{"compound": "C7H6ClNO2", "space_group": "P-1", "method": "r2SCAN+rVV10", "electrons per atom (filled shells, C 2p)": 2.6, "band centre from the valence band top (filled shells, C 2p) [eV]": -4.63, "electrons per atom (filled shells, H 1s)": 0.7, "band centre from the valence band top (filled shells, H 1s) [eV]": -4.95, "electrons per atom (filled shells, O 2p)": 4.4, "band centre from the valence band top (filled shells, O 2p) [eV]": -3.20}